Crystal  Space group  Theory  Result
hexagonal ordered Si0.5Ge0.5  P-6m2, No. 187  DFT (r2SCAN)  unit-cell volume (4 atoms) 85.32 Å³; volume per atom 21.33 Å³
orthorhombic CrBAsO  Pmc21, No. 26  DFT (r2SCAN)  volume of the unit cell (Z = 2) 96.40 Å³